| crystal | space group | observed | method | result |
|---|---|---|---|---|
| hexagonal CsRbS4Sc2 | P-6m2 | - | HSE06+BSE | binding energy of the lowest direct exciton 0.577 eV; energy of the lowest bright exciton 3.016 eV; refractive index at 589 nm with excitons 2.634 |
| Sc9Hf2Zr | Immm | - | PBEsol | longitudinal speed of sound in a polycrystal 4.578 km/s; transverse speed of sound in a polycrystal 2.485 km/s; elastic Debye temperature 291.7 K |
| CaB6 | Pm-3m | formation enthalpy -28.6 kcal/mol (298 K) | LAK | formation energy -0.47 eV/atom |
| Cs2CeSc2Se6 | C2/m | - | r2SCAN+rVV10 | distance to the next valence band 0.01 eV |